Calculated properties

glassy La0.54Hf0.46O1.37N0.24 was studied in r2SCAN+rVV10 (remark: a learned potential made the glass), where its vibrational entropy at 300 K equals 2.89 k_B per atom and its zero point energy EZP equals 57.0 meV atom⁻¹.
HfTe2 (space group R-3m) was studied in r2SCAN+rVV10, where its convex hull distance ΔE_hull equals 12 meV atom⁻¹, its cohesive energy Ec equals 4.87 eV atom⁻¹, its density of states at the Fermi energy equals 0.15 per eV per atom, its bare electronic specific heat coefficient γ equals 1.05 mJ/(mol K²), its calculated density equals 7.56 g/cc and its energy of formation including the spin-orbit interaction equals -0.965 eV atom⁻¹.
Within PBEsol+DMFT, tetragonal Nb4N5 (space group #87) is found to have a Sommerfeld coefficient γ of 4.428 mJ/(mol K²).
Within PBEsol+DMFT, trigonal ZrMo2SiC4 (space group #156) (biaxially strained by -1% in the (10-10) plane) is found to have a Sommerfeld coefficient γ of 6.512 mJ/(mol K²).
trigonal Ta2NbFe8Ga (space group #156) was studied in r2SCAN, where its convex hull distance ΔE_hull equals 76 meV atom⁻¹, its cohesive energy Ec equals 5.26 eV atom⁻¹, its density of states at the Fermi energy equals 0.66 per eV per atom, its bare electronic specific heat coefficient γ equals 18.7 mJ/(mol K²), its calculated density equals 10.14 g/cc and its energy of formation including the spin-orbit interaction equals -0.052 eV atom⁻¹.
Within r2SCAN, orthorhombic Ba2CuF6 (space group #64) is found to have a B_static of 60 GPa, a bulk modulus at 0 K of 58 GPa, a bulk modulus at 300 K of 52 GPa, a Cp(300 K) of 211.5 J/(mol K) and a heat capacity per unit mass at 300 K of 0.467 J g⁻¹ K⁻¹.
Within r2SCAN, quasi-harmonic to first order, at constant pressure, with the electrons' part, if any, tetragonal Sm5Ir2Bi (space group #140) is found to have a r2SCAN isobaric heat capacity at 300 K of 205.6 J/(mol K).
Within r2SCAN+rVV10, cubic AuCr2Te4 (space group #227) is found to have a convex hull distance ΔE_hull of 0.0 meV atom⁻¹, a cohesive energy Ec of 3.40 eV atom⁻¹, a density of states at the Fermi energy of 0.34 per eV per atom, a bare electronic specific heat coefficient γ of 5.53 mJ/(mol K²), a calculated density of 7.34 g/cc and an energy of formation including the spin-orbit interaction of -0.347 eV atom⁻¹.
Within r2SCAN+U+rVV10, hexagonal caesium manganese bromide (CsMnBr3) (space group #194) is found to have a heat capacity at 50 K and constant volume of 71.5 J/(mol K), a heat capacity at 100 K and constant volume of 104.0 J/(mol K), a heat capacity at 200 K and constant volume of 118.5 J/(mol K), a heat capacity at 298 K and constant volume of 122.0 J/(mol K), a heat capacity at 600 K and constant volume of 124.0 J/(mol K) and a heat capacity at 1000 K and constant volume of 124.5 J/(mol K).
Within r2SCAN, Au7In3 (In → Bi substitution at 7 of 18 In sites) (remark: it fails the test of stability) is found to have a relative volume of formation of -5.15 %, a formation enthalpy of -0.0756 eV/atom and an energy relative to competing phases of 0.0292 eV/atom.
tetragonal Ti4Ir5Cu (space group #123) was studied in r2SCAN, where its convex hull distance ΔE_hull equals 61 meV atom⁻¹, its cohesive energy Ec equals 6.61 eV atom⁻¹, its density of states at the Fermi energy equals 0.69 per eV per atom, its bare electronic specific heat coefficient γ equals 16.2 mJ/(mol K²), its calculated density equals 13.92 g/cc and its energy of formation including the spin-orbit interaction equals -0.774 eV atom⁻¹.
Within PBEsol+DMFT, orthorhombic Rh5Pb3 (space group #65) is found to have a Sommerfeld coefficient γ of 16.072 mJ/(mol K²).
Within r2SCAN, Sr2Rh4AgSb3 (space group P-4m2) is found to have a convex hull distance ΔE_hull of 7 meV atom⁻¹, a cohesive energy Ec of 4.24 eV atom⁻¹, a density of states at the Fermi energy of 0.64 per eV per atom, a bare electronic specific heat coefficient γ of 15.1 mJ/(mol K²), a calculated density of 8.17 g/cc and an energy of formation including the spin-orbit interaction of -0.655 eV atom⁻¹.
monoclinic Sr3NiScO6 (space group #15) was studied in r2SCAN+U, where its average atomic volume at 300 K equals 13.45 Å³/atom, its density at 300 K equals 5.19 g/cc, its B_static equals 121 GPa, its bulk modulus at 0 K equals 118 GPa, its bulk modulus at 300 K equals 115 GPa and its Cp(300 K) equals 231 J/(mol K).
Within r2SCAN, tetragonal Zr2MnCu (space group #123) is found to have a convex hull distance ΔE_hull of 69 meV atom⁻¹, a cohesive energy Ec of 4.71 eV atom⁻¹, a density of states at the Fermi energy of 0.71 per eV per atom, a bare electronic specific heat coefficient γ of 6.72 mJ/(mol K²) and a calculated density of 6.89 g/cc.
Within r2SCAN, orthorhombic RhPt2Zn8 (space group #71) is found to have a convex hull distance ΔE_hull of 18 meV atom⁻¹, a cohesive energy Ec of 3.02 eV atom⁻¹, a density of states at the Fermi energy of 0.32 per eV per atom, a bare electronic specific heat coefficient γ of 8.1 mJ/(mol K²), a calculated density of 10.68 g/cc and an energy of formation including the spin-orbit interaction of -0.410 eV atom⁻¹.